P41212 SiO2(100) on I-42m Cu2CdGeTe4(110) | r²SCAN+rVV10 | shortest distance across 1.84 Å
HfO2(001) (P4_2/nmc) grown on GaP(100) (F-43m) | r²SCAN+rVV10 | shortest distance across 1.79 Å | interface dipole -1.15 eV
P63/mmc Ti2AlN(0001) on R-3c NaNO3(0001) | r²SCAN+rVV10 | shortest distance across 1.92 Å | interface dipole 1.27 eV
YSi2(103) (I4_1/amd) grown on SrCN2(01-12) (R-3m) | r²SCAN+rVV10 | shortest distance across 1.98 Å | interface dipole 1.55 eV